[DFT-r2SCAN] Tb2Co2Al in Immm (remark: 4f moments left out): net moment = 0.00 μB/formula unit
[DFT-HSE06] CuNb2O6 in P-1 (remark: not the ground state): net moment = 1.00 μB/formula unit